Simulation summary

Pd3B in #62 by r2SCAN with the coupling to phonons => r2SCAN Sommerfeld coefficient 4.22 mJ/(mol K²)
Ba2In7Ge in #99 by r2SCAN with the coupling to phonons => r2SCAN Sommerfeld coefficient 10.38 mJ/(mol K²)